Task: estimate the r2SCAN+rVV10 result for AcSbTe (P4/nmm).
Answer: calculated density 7.81 g cm⁻³, decomposition energy ΔEd (compound minus competing phases) 13 meV atom⁻¹, cohesion energy 4.53 eV atom⁻¹ and density of states at the Fermi energy 0.18 per eV per atom

Q: What does r²SCAN give for Ca2VPt4Ge3 (P-4m2)?
A: The calculated density is 10.2 g cm⁻³.

Q: What does r²SCAN give for NbTaAl2Na4O10 (P21)?
A: The calculated density is 4.46 g cm⁻³ and the cohesion energy is 5.81 eV atom⁻¹.

Q: What does r²SCAN give for Cu2EuLiAs2 (P-3m1)?
A: The calculated density is 7.02 g cm⁻³, the decomposition energy ΔEd (compound minus competing phases) is -30 meV atom⁻¹, the cohesion energy is 3.63 eV atom⁻¹ and the density of states at the Fermi energy is 0.57 per eV per atom.

Q: What does r²SCAN give for Ta12Na5N20 (C2/m)?
A: The calculated density is 9.74 g cm⁻³, the decomposition energy ΔEd (compound minus competing phases) is 69 meV atom⁻¹, the cohesion energy is 6.45 eV atom⁻¹ and the density of states at the Fermi energy is 0.18 per eV per atom.

Task: estimate the r²SCAN result for Tb3Se4 (I-43d).
Answer: calculated density 7.99 g cm⁻³, decomposition energy ΔEd (compound minus competing phases) 112 meV atom⁻¹ and density of states at the Fermi energy 0.66 per eV per atom

Task: estimate the r²SCAN result for Mo2Zr2Si (P-1).
Answer: calculated density 7.48 g cm⁻³, decomposition energy ΔEd (compound minus competing phases) 59 meV atom⁻¹, cohesion energy 5.93 eV atom⁻¹ and density of states at the Fermi energy 0.51 per eV per atom

Task: estimate the r2SCAN+rVV10 result for KSi (potassium silicide) (I41/acd).
Answer: calculated density 1.90 g cm⁻³, decomposition energy ΔEd (compound minus competing phases) 10 meV atom⁻¹ and cohesion energy 3.01 eV atom⁻¹